Computed values

formula  space group  case  method  remark  Ag binding energy (one added atom) [eV]
BaTi6O13  P-1  interstitial silver atom (Ag_i)  r²SCAN  may include the filling of a band  -3.98